Calculated properties

r2SCAN meta-GGA run on BaOsO3 (Pm-3m) finished: maximum sphere-projected spin moment = 0.85 μB